Simulation summary

[PET-OMat-S (machine-learned potential)] Ag2Li2TiS4 (space group No. 121): unit cell volume = 385.3 Å³, number of formula units Z = 2
[DFT (r2SCAN)] Ca2Pt3Rh (space group No. 166): unit cell volume (hexagonal axes, 18 atoms) = 330.1 Å³
[r²SCAN+rVV10] PbAt2 (space group No. 186): unit cell volume (Z = 2) = 267.5 Å³
[DFT (PBE)] zinc-blende AlP (space group F-43m): unit cell volume (Z = 4) = 167.5 Å³
[HISS+SOC] Sc3GaN (space group No. 221): unit cell volume (5 atoms) = 82.72 Å³
[DFT (PBEsol)] SrNiSi (space group No. 198): unit cell volume = 242.6 Å³, number of atoms in the cell = 12
[PET-MAD-S 1.6 (machine-learned potential)] Ru3CuSi2 (space group No. 123): unit cell volume (6 atoms) = 75.08 Å³
[DFT (PBE)] LaVRhSn4 (space group Pnma): unit cell volume = 644.8 Å³, number of formula units Z = 4
[DFT-LDA] CsInSe2 (space group No. 140): unit cell volume (Z = 4) = 484.7 Å³
[DFT (PBEsol)] Ca4Ru2CoIrSn8 (space group No. 8): unit cell volume (Z = 2) = 686.8 Å³, volume per atom = 21.46 Å³
[DFT (PBE)] LiAg3Cl4 (space group No. 12): unit cell volume (16 atoms) = 335.8 Å³
[DFT (PBEsol)] Pd5Cu (space group No. 187): unit cell volume (6 atoms) = 84.83 Å³
[PET-OMat-S (machine-learned potential)] Be2Ru (space group No. 194): unit cell volume = 114.6 Å³, number of atoms in the cell = 12, volume per atom = 9.551 Å³
[EAM (force field)] FeAu5 (space group Cmmm) (remark: not the ground state): unit cell volume (Z = 2) = 191.7 Å³, volume per atom = 15.97 Å³
[rev-vdW-DF2] In2SeS (space group No. 187): unit cell volume = 227.1 Å³, number of formula units Z = 2
[DFT (r2SCAN)] palladium phosphide sulfide (space group No. 198): unit cell volume = 200.8 Å³, number of formula units Z = 4, volume per atom = 16.73 Å³